DFT results

According to DFT (PBEsol), Pb2SnSTe2 in Imm2 (remark: doubtful: it relaxed to a cell whose proportions differ from the given one's by over 8%) has a volume of the unit cell of 359.4 Å³ and a number of atoms in the cell of 12. According to DFT-LDA, InAl2Sb3 in Pmn21 has a volume of the unit cell (Z = 2) of 359.6 Å³. At the DFT (r2SCAN) level, Eu2Co2O2SeS in P3m1 shows a volume of the unit cell of 143.7 Å³, a number of formula units Z of 1 and a volume per atom of 17.96 Å³. At the DFT (r2SCAN) level, MgV2Mo6S16 in Pnnm shows a volume of the unit cell of 932.0 Å³ and a number of atoms in the cell of 50. According to hybrid DFT (HSE06), Hf2ZrNiPd3As4 in Cm has a volume of the unit cell (Z = 2) of 423.2 Å³. According to DFT (PBEsol), ZrV2C in Cmcm has a volume of the unit cell (Z = 4) of 200.6 Å³. At the PBE+D3(BJ) level, h-gallium monotelluride shows a volume of the unit cell of 239.6 Å³ and a number of atoms in the cell of 8. At the DFT (PBE) level, ZnN2 in I4/mmm shows a volume of the unit cell of 130.9 Å³ and a number of atoms in the cell of 6. According to DFT (PBE), ordered BaZr0.5Ti0.5O3 in P4/mmm has a volume of the unit cell of 140.9 Å³ and a number of atoms in the cell of 10. According to DFT (r2SCAN), Y2Sc4WN8 in Cm has a volume of the unit cell (Z = 2) of 385.5 Å³. According to DFT (PBEsol), Be3CdS4 in P-43m has a volume of the unit cell (Z = 1) of 133.1 Å³ and a volume per atom of 16.64 Å³. According to rigid-ion Morse (force field), Zn2TiGeO6 in R3 has a volume of the unit cell (hexagonal axes) of 293.3 Å³ and a number of atoms in the cell of 30. At the DFT (PBEsol) level, neodymium copper oxide (Nd2CuO4) in I4/mmm shows a volume of the unit cell of 177.9 Å³ and a number of atoms in the cell of 14. According to PBE+D3(BJ), WMoS4 in C2/m has a volume of the unit cell of 417.1 Å³, a number of formula units Z of 4 and a volume per atom of 17.38 Å³. According to MACE-MPA-0 (machine-learned potential), MoRu3 in Fm-3m has a volume of the unit cell of 236.9 Å³, a number of formula units Z of 4 and a volume per atom of 14.81 Å³. According to DFT (r2SCAN), SrHgSn in P3m1 has a volume of the unit cell of 276.8 Å³, a number of atoms in the cell of 9 and a volume per atom of 30.75 Å³. According to CHGNet 0.3.0 (machine-learned potential), IrCoNiSi6 in Imm2 has a volume of the unit cell (18 atoms) of 246.8 Å³. At the DFT (PBEsol) level, RbSrBi in P4/nmm shows a volume of the unit cell of 278.5 Å³ and a number of atoms in the cell of 6. At the SevenNet-l3i5 (machine-learned potential) level, Ge3SiO8 in Cc shows a volume of the unit cell of 444.4 Å³ and a number of formula units Z of 4. According to DFT (r2SCAN), Cs2SnClBr5 in I4mm has a volume of the unit cell (Z = 2) of 648.6 Å³ and a volume per atom of 36.04 Å³. At the r2SCAN+rVV10 level, K6CaHg4Se4 in P-43m shows a volume of the unit cell (15 atoms) of 477.4 Å³ and a volume per atom of 31.83 Å³. At the DFT (r2SCAN) level, Au3Sn in Fm-3m shows a volume of the unit cell (16 atoms) of 309.2 Å³. According to r2SCAN+rVV10, magnesium dodecaboride (MgB12) in Fm-3m has a volume of the unit cell of 407.7 Å³ and a number of formula units Z of 4. At the r2SCAN+U level, Mn4CrO8 in Cm shows a volume of the unit cell of 273.5 Å³, a number of formula units Z of 2 and a volume per atom of 10.52 Å³. According to r2SCAN+rVV10, Ca2Mg2AsSe2Cl in Imm2 has a volume of the unit cell of 372.3 Å³ and a number of formula units Z of 2. At the SCAN+rVV10 level, ZrSe5 in Cmcm shows a volume of the unit cell of 631.6 Å³ and a number of formula units Z of 4. At the DFT (r2SCAN) level, Ta2VNi3 in P63/mmc shows a volume of the unit cell of 157.9 Å³, a number of atoms in the cell of 12 and a volume per atom of 13.16 Å³. According to r2SCAN+rVV10, CsTaSe5 in P21 has a volume of the unit cell of 445.9 Å³, a number of formula units Z of 2 and a volume per atom of 31.85 Å³. At the r2SCAN+U level, Ag2Pb2NpO6 in C2/m shows a volume of the unit cell of 443.5 Å³ and a number of atoms in the cell of 22. At the DFT (PBE) level, MoCo2Ag in P4/mmm shows a volume of the unit cell (4 atoms) of 53.45 Å³ and a volume per atom of 13.36 Å³. At the DFT (r2SCAN) level, NaPtIrO4 in Imma shows a volume of the unit cell (Z = 4) of 354.2 Å³. At the LAK level, RhCuAl2 in P63mc shows a volume of the unit cell of 117.5 Å³ and a number of formula units Z of 2.